Simulation summary

Q: What does DFT-PBEsol give for MgHg3ZnTe5 (space group R3m) (-1.2% uniaxial strain along [11-20])?
A: The lowest optical phonon at the zone centre (negative if imaginary) is 16.68 cm⁻¹.

Q: What does DFT-r2SCAN give for CrN4SrZr2 (space group Cmcm, #63)?
A: The mean Bader basin volume (Sr) is 16.2 Å³, the mean Bader basin volume (Cr) is 8.8 Å³, the mean Bader basin volume (Zr) is 11.7 Å³ and the mean Bader basin volume (N) is 14.2 Å³.

Task: estimate the r²SCAN+rVV10 result for the Cu(100)–ML WSSe (Se side down) interface.
Answer: unrelaxed work of separation 0.836 J/m², spacing 2.48 Å, work function of the contact 4.66 eV and change of vacuum level on adding the sheet 0.196 eV

Q: What does r²SCAN+rVV10 give for Bi2Te (space group P-3m1, #164)?
A: The bulk modulus is 35 GPa.

Task: estimate the r²SCAN with HSE06 band edges result for fluorine substituting for sulfur in AlLa3S7Zn (space group P6_3, #173) (6c position, (x, y, z) = (0.1, 0.58, 0.27)).
Answer: unpaired electrons (charge +1) 0.00, unpaired electrons (charge 0) 1 and unpaired electrons (charge -1) 0.00

Q: What does DFT-r2SCAN give for V5C2 (space group C2/c)?
A: The field gradient Vzz (C) is 0.92 ×10²¹ V/m² and the field gradient's asymmetry (C) is 0.41.

Q: What does DFT (LDA) give for CoFeGaRu (space group F-43m, #216)?
A: The density of states within about 0.2 eV of the Fermi level is 0.747 states/eV per atom, the mean Fermi velocity is 2.044 10⁵ m/s, the spin polarisation near the Fermi level is 47.59 % and the largest spin moment on one atom is 2.686 μB.

Q: What does rVV10 give for a sheet of WMo3ReS10 (space group Cm) (2 layers)?
A: The work function is 4.37 eV.

Task: estimate the DFT-PBEsol result for Fe2NiPt5 (space group I4/mmm, #139) (-2.4% biaxial strain parallel to (001)).
Answer: net moment 1.08 μB per atom

Q: What does DFT-r2SCAN give for O5Pd2Sr3 (space group Immm, #71)?
A: The interband ε2 (3 eV) is 2.5 and the interband ε2 (5 eV) is 6.9.

Task: estimate the r²SCAN+U result for F7Na2NiV (space group Imma, #74).
Answer: quadrupole coupling size (V) 10.3 MHz and highest NQR line (V) 2.10 MHz

Q: What does AM05 give for AgO4S (space group P-1, #2) (+1.5% biaxial strain parallel to (010))?
A: The density of states within about 0.4 eV of the Fermi level is 0.317 states/eV per atom.

Q: What does DFT-r2SCAN give for P2Zr3 (space group Pnma, #62)?
A: The nearest neighbours (Zr–P) is 2.64 Å.

Task: estimate the DFT-r2SCAN result for the HfO2/LaPt interface (remark: a learned potential made the glass).
Answer: work function of the parted electrode 2.630 eV and unrelaxed work of separation 2.823 J/m²

Task: estimate the DFT-r2SCAN result for Ca2Cu3Ge4Ni (space group P-4m2, #115).
Answer: unscreened plasma energy of free electrons 5.65 eV, least unscreened plasma energy over polarisations 4.14 eV, lowest plasmon 14.55 eV, plasmonic quality −ε1/ε2 at 633 nm 1.1, sunlight absorbed by an opaque piece 33 % and daylight through a 10 nm film 45 %

Q: What does r²SCAN+rVV10 give for Bi2CdK4 (space group C222_1, #20)?
A: The volume is 41.6 Å³ per atom.